r2SCAN+U run on RbCaUCl6 (P-31c, #163) finished: spacing between the uppermost valence band and the next one of like spin = 0.00 eV
r2SCAN+U+rVV10 run on TlMnSbI6 (P312, #149) finished: spacing between the uppermost valence band and the next one of like spin = 0.00 eV
DFT-r2SCAN run on K3Cd2PdF9 (P-3m1, #164) finished: spacing between the uppermost valence band and the next one of like spin = 0.13 eV
r2SCAN+U run on AgZnCo2F8 (Cmmm, #65) finished: spacing between the uppermost valence band and the next one of like spin = 0.06 eV
DFT-r2SCAN run on SrAg5F8 (I-4m2) finished: spacing between the uppermost valence band and the next one of like spin = 0.03 eV
DFT-r2SCAN run on Tb3OsO7 (Cmcm, #63) finished: spacing between the uppermost valence band and the next one of like spin = 0.00 eV
r2SCAN+U run on Co7(HPO4)4(PO4)2 (P-1, #2) finished: spacing between the uppermost valence band and the next one of like spin = 0.01 eV
r2SCAN+rVV10 run on Cs2AuBr4 (P4/mmm, #123) finished: spacing between the uppermost valence band and the next one of like spin = 1.40 eV
r2SCAN+rVV10 run on C7H19Cl2CuN3 (P-1, #2) finished: spacing between the uppermost valence band and the next one of like spin = 0.00 eV
DFT-r2SCAN run on PdS2O7 (palladium(II) disulfate) (P2_1/c, #14) finished: spacing between the uppermost valence band and the next one of like spin = 0.00 eV
r2SCAN+U run on Bi7Fe3Ti3O21 (Cm, #8) finished: spacing between the uppermost valence band and the next one of like spin = 0.13 eV
r2SCAN+rVV10 run on KNpCl6 (P-31c, #163) finished: spacing between the uppermost valence band and the next one of like spin = 0.30 eV